Computed values

Compound; Space group; measured; Functional; Result
Cd2HgTe2Se; #36; -; r2SCAN+rVV10; "heat capacity Cv at 50 K 80.4 J/(mol K); heat capacity Cv at 100 K 121.8 J/(mol K); heat capacity Cv at 200 K 141.6 J/(mol K); heat capacity Cv at 298 K 145.8 J/(mol K); heat capacity Cv at 600 K 148.8 J/(mol K); heat capacity Cv at 1000 K 149.4 J/(mol K)"
TiNiAl2; P4/mmm; -; PBEsol+DMFT; electronic heat capacity coefficient 6.672 mJ/(mol K²)
Pt3Co; #129; -; PBEsol+DMFT; electronic heat capacity coefficient 59.04 mJ/(mol K²)
Al2Mg2Y; #139; -; r2SCAN; "E_hull 131 meV atom⁻¹; E_coh per atom 3.16 eV/atom; total density of states (TDOS) at EF 0.32 per eV per atom; band value of the electronic specific heat coefficient 3.75 mJ/(mol K²); theoretical density 2.83 g/cm³"
Al3RhZr2; #166; -; r2SCAN; "E_hull 8 meV atom⁻¹; E_coh per atom 5.38 eV/atom; total density of states (TDOS) at EF 0.72 per eV per atom; band value of the electronic specific heat coefficient 10.20 mJ/(mol K²); theoretical density 5.94 g/cm³"
CuNi2Co; #123; -; r2SCAN; "E_hull 35 meV atom⁻¹; E_coh per atom 4.46 eV/atom; total density of states (TDOS) at EF 0.74 per eV per atom; band value of the electronic specific heat coefficient 7.00 mJ/(mol K²); theoretical density 9.25 g/cm³"
In2ScBa; #123; -; r2SCAN; "E_hull 62 meV atom⁻¹; E_coh per atom 3.22 eV/atom; total density of states (TDOS) at EF 0.74 per eV per atom; band value of the electronic specific heat coefficient 6.96 mJ/(mol K²); theoretical density 5.83 g/cm³"
Pd2FeZr6; #189; -; r2SCAN; "E_hull 100 meV atom⁻¹; E_coh per atom 5.48 eV/atom; total density of states (TDOS) at EF 1.02 per eV per atom; band value of the electronic specific heat coefficient 21.69 mJ/(mol K²); theoretical density 7.69 g/cm³"
MgCaSr5; #123; -; r2SCAN; "E_hull 97 meV atom⁻¹; E_coh per atom 1.76 eV/atom; total density of states (TDOS) at EF 0.73 per eV per atom; band value of the electronic specific heat coefficient 12.04 mJ/(mol K²); theoretical density 2.33 g/cm³"
Bi2Tl3Rb3; #63; -; r2SCAN, harmonic, at constant volume; constant-volume heat capacity at 298 K (r2SCAN, harmonic approximation) 198.4 J/(mol K)
CsCl-type AlIr; -; -; r2SCAN; "heat capacity Cv at 50 K 9.2 J/(mol K); heat capacity Cv at 100 K 23.6 J/(mol K); heat capacity Cv at 200 K 39.0 J/(mol K); heat capacity Cv at 298 K 44.2 J/(mol K); heat capacity Cv at 600 K 48.4 J/(mol K); heat capacity Cv at 1000 K 49.4 J/(mol K)"
VFe3; Fmmm; -; PBEsol+DMFT; electronic heat capacity coefficient 47.24 mJ/(mol K²)
Sn2Zn2Ba; #139; Sn2Zn2Ba (CaBe2Ge2 type, P4/nmm): density = 6.63 g/cm³ (measured density); r2SCAN; "E_hull 30 meV atom⁻¹; E_coh per atom 2.74 eV/atom; total density of states (TDOS) at EF 0.28 per eV per atom; band value of the electronic specific heat coefficient 3.35 mJ/(mol K²); theoretical density 6.59 g/cm³; SOC-corrected formation energy -0.437 eV/atom"
GeTeSe; #71; -; r2SCAN+rVV10; "heat capacity Cv at 50 K 33.3 J/(mol K); heat capacity Cv at 100 K 54.3 J/(mol K); heat capacity Cv at 200 K 68.1 J/(mol K); heat capacity Cv at 298 K 71.4 J/(mol K); heat capacity Cv at 600 K 74.1 J/(mol K); heat capacity Cv at 1000 K 74.4 J/(mol K)"
SnRhZnS4; #74; -; r2SCAN; "E_hull 89 meV atom⁻¹; E_coh per atom 3.74 eV/atom; total density of states (TDOS) at EF 0.28 per eV per atom; band value of the electronic specific heat coefficient 4.62 mJ/(mol K²); theoretical density 5.03 g/cm³; SOC-corrected formation energy -0.594 eV/atom"
WSr3N3; #63; -; r2SCAN; "E_hull 70 meV atom⁻¹; E_coh per atom 4.90 eV/atom; total density of states (TDOS) at EF 0.34 per eV per atom; band value of the electronic specific heat coefficient 5.60 mJ/(mol K²); theoretical density 5.93 g/cm³; SOC-corrected formation energy -0.938 eV/atom"